Computed values

compound; space group; case; functional; bulk modulus B0 [GPa]; lab value
Ca4Al2Si2O11; C2; -; DFT (r2SCAN); 153; -
TiTa2W8; C2/m; -; DFT (r2SCAN); 273; -
GaAl6P4As3; R3m, rhombohedral; -; PET-MAD-S 1.6 (machine-learned potential); 74; -
BeZnCd4Se6; Cm; -; hybrid DFT (HSE06); 56; -
CaAs2O6; P63/mcm, hexagonal; -; DFT (r2SCAN); 133; -
B2 thallium(I) bromide; -; -; DFT (r2SCAN); 25; bulk modulus = 22.4 GPa (CsCl type, 300 K, adiabatic)
NaAg3O2; Ibam; -; DFT (r2SCAN); 70; -
zinc silicon nitride; R-3m, rhombohedral; -; DFT (PBEsol); 252; -
Cu3GeS4; I-42m, tetragonal; -; DFT (r2SCAN); 87; -
Zn2MnF6; R3; -; r2SCAN+U; 59; -
Na6Al2AsP3; Cm, monoclinic; -; DFT (PBEsol); 27; -
Cd3Mg5S6Se2; P3m1, trigonal; -; MACE-MPA-0 (machine-learned potential); 51; -
galenobismutite (PbBi2S4); -; -; r2SCAN+D3, Reuss's bound, as under hydrostatic pressure; 19; bulk modulus = 43.9 GPa (galenobismutite, single crystal, single-crystal X-ray diffraction)
Mn2Fe3NiSi2; P42/nnm; -; DFT (r2SCAN); 198; -
Y4AuC2S; P-6m2, hexagonal; -; DFT (r2SCAN); 102; -
V6IrAl; Pm-3, cubic; -; DFT (r2SCAN); 215; -
Mg3Ni2; P4/mbm, tetragonal; -; DFT (r2SCAN); 74; -
TiPdSi; P63mc, hexagonal; -; HSEsol; 175; -
Y2Al2GeSi; Amm2, orthorhombic; -; DFT (r2SCAN); 91; -
Ag2BeSnSe4; I-42m, tetragonal; -; DFT (r2SCAN); 56; -
BaCa2LaRh; P4/mmm, tetragonal; -; DFT (r2SCAN); 27; -
BaMnFeAs2; I-4m2, tetragonal; -; DFT (r2SCAN); 54; -
Ru2CoNiAl4; P4mm, tetragonal; lattice parameters set to Ru2PtNiAl4 values; DFT (PBEsol); 154; -
IrRu3O8; Immm, orthorhombic; -; MACE-MPA-0 (machine-learned potential); 241; -